{"compound": "WPd3", "space_group": "P63/mmc, #194", "method": "DFT (PBEsol)", "volume of the unit cell (Z = 2) [Å³]": 116.9}
{"compound": "Ba5SrO2(CO4)2", "space_group": "P2/c, #13", "method": "DFT (r2SCAN)", "volume of the unit cell (36 atoms) [Å³]": 553.0}
{"compound": "In2CO", "space_group": "P-6m2", "method": "DFT-LDA", "volume of the unit cell [Å³]": 59.27, "number of atoms in the cell": 4}
{"compound": "C14H8O4", "space_group": "P21/c, #14", "method": "r²SCAN+rVV10", "volume of the unit cell (Z = 2) [Å³]": 476.3}
{"compound": "monoclinic BaBiO3", "space_group": "C2/m", "method": "MACE-MPA-0 (machine-learned potential)", "volume of the unit cell [Å³]": 343.8, "number of atoms in the cell": 20, "volume per atom [Å³]": 17.19}
{"compound": "K3RbAg2Bi2", "space_group": "Pm", "method": "DFT (r2SCAN)", "volume of the unit cell [Å³]": 294.6, "number of formula units Z": 1}
{"compound": "HfZrSnTe6", "space_group": "P3m1, #156", "method": "PBE+D3(BJ)", "volume of the unit cell [Å³]": 266.2, "number of formula units Z": 1, "volume per atom [Å³]": 29.57}
{"compound": "Y3Co7Cu2", "space_group": "R-3m, #166", "method": "DFT (r2SCAN)", "volume of the unit cell (hexagonal axes, 36 atoms) [Å³]": 533.9}